{"formula": "Sr2Ni3", "sg": "P-3m1", "xc": "r2SCAN+rVV10", "log-log slope of magnetic moment versus volume": 1.43, "bulk modulus B [GPa]": 37.8}
{"formula": "Ce3Pb2Sn5", "sg": "Cmmm", "xc": "r2SCAN", "bare plasma frequency ωpl [eV]": 3.43, "RMS Fermi velocity [×10⁵ m/s]": 4.67, "ρλ [×10⁻¹⁶ Ω m²]": 22.0, "smallest principal plasma frequency [eV]": 2.83, "Drude plasma energy (maximum over directions) [eV]": 3.90, "resistivity–mean free path product along the best axis [×10⁻¹⁶ Ω m²]": 18.2}
{"formula": "CeCr2O8Tl", "sg": "C2/m", "xc": "r2SCAN+U", "formation energy [eV per atom]": -2.12}
{"formula": "(010) NaNd2O6Os surface", "sg": "P2_1/c", "case": "O-terminated, with O beneath, from the bulk band edges", "xc": "r2SCAN", "remark": "4f levels left out", "E_vac − E_VBM [eV]": 5.04}